Simulation summary

Compound & Space group & Theory & Mean coefficient of linear thermal expansion at T = 300 K [ppm/K] & Grüneisen coefficient at a temperature of 300 K & Constant-pressure heat capacity (Cp) at 300 K [J/(mol K)] & Third-law entropy at 298.15 K [J/(mol K)] \\
\hline
Cu2TlGaSe4 & I-4 & PBEsol & 7.636 & 0.844 & 192.00 & 317.52 \\